Pd$_3$PtGa (Pnma) by DFT (r2SCAN) => volume of the conventional unit cell 297.0 Å³, number of formula units Z 4
Sr$_2$Mn$_4$Si$_3$Ge (Amm2) by DFT (PBEsol) => volume of the conventional unit cell 344.7 Å³, number of atoms in the cell 20
NaCdSb (Pnma) by DFT (r2SCAN) => volume of the conventional unit cell 323.2 Å³, number of atoms in the cell 12
Pt$_2$In (P6$_3$/mmc) by DFT (r2SCAN) => volume of the unit cell (Z = 2) 101.5 Å³
AlGa$_3$Te$_3$Se (Cm) by PET-OMat-S+D3(BJ) (machine-learned potential) => volume of the conventional unit cell (16 atoms) 456.2 Å³, volume per atom 28.51 Å³
Sr$_2$HfGeO$_6$ (Fm-3m) by r²SCAN+rVV10 => unit cell volume 488.8 Å³, number of atoms in the cell 40
Mg$_2$HfZr$_4$TiN$_8$ (C2/m) by DFT (r2SCAN) => cell volume V (32 atoms) 361.0 Å³
Co$_2$HfSi$_2$ (I4/mmm) by DFT (LDA) => unit cell volume (10 atoms) 126.8 Å³
WMoN$_2$ (Pmma) by PET-OMat-S (machine-learned potential) => unit cell volume 80.97 Å³, number of formula units Z 2
WPtNi (Imm2) by MACE-MPA-0 (machine-learned potential) => unit cell volume (6 atoms) 84.78 Å³
Ni$_3$Si$_4$ (C2/m) by DFT (PBEsol) => conventional cell volume 173.8 Å³, number of atoms in the cell 14
pyrite-type palladium disulfide by PBE+D3(BJ) => unit cell volume 203.4 Å³, number of formula units Z 4